Calculated properties

* La2CrPd3As4 (space group P-4m2): DFT-r2SCAN ΔH_f -0.95 eV atom⁻¹
* Ir2S3 (space group Pbcn): DFT-r2SCAN ΔH_f -0.51 eV atom⁻¹ [expt.: formation enthalpy -234 kJ/mol]
* ScBiO₃ (space group P3̄m1): rSCAN (remark: doubtful: it includes the strain energy of another functional's geometry) ΔH_f -2.43 eV atom⁻¹
* ordered Sc₀.₅In₀.₂₅Al₀.₂₅N (space group Cmmm): DFT-PBEsol ΔH_f -1.25 eV atom⁻¹
* VFePtPd (space group I4̄m2): vdW-DF2 (remark: doubtful: it includes the strain energy of another functional's geometry) ΔH_f -0.19 eV atom⁻¹
* SrTa₂O₆ (space group P3̄1m): DFT-PBEsol ΔH_f -3.07 eV atom⁻¹
* Sn₆S₃Te₂Se (space group Cm): PET-MAD-S 1.6 (machine-learned potential) ΔH_f -0.36 eV atom⁻¹
* BeMg₂Se₂Te (space group P3m1): DFT-HSE06 ΔH_f -1.09 eV atom⁻¹
* Co₄RhPt₃ (space group C2/m): DFT-r2SCAN ΔH_f -0.05 eV atom⁻¹
* Cs₂CuPbF₆ (space group Fm3̄m): LAK (remark: doubtful: it includes the strain energy of another functional's geometry) ΔH_f -2.68 eV atom⁻¹
* Pa₃O₈ (space group P6̄2m): DFT-r2SCAN ΔH_f -3.56 eV atom⁻¹
* HgScOSe (space group C2/m): DFT (LDA) ΔH_f -1.99 eV atom⁻¹
* Sr₂La₂O₅ (space group P2₁/m): DFT-r2SCAN ΔH_f -3.33 eV atom⁻¹
* AlTi₄N₃ MAX phase: DFT-r2SCAN ΔH_f -1.64 eV atom⁻¹
* K2ThBr4Cl2 (space group C2/m): r²SCAN+rVV10 ΔH_f -2.13 eV atom⁻¹
* NbGaBr₆ (space group R3̄): PET-MAD-S 1.6 (machine-learned potential) ΔH_f -1.02 eV atom⁻¹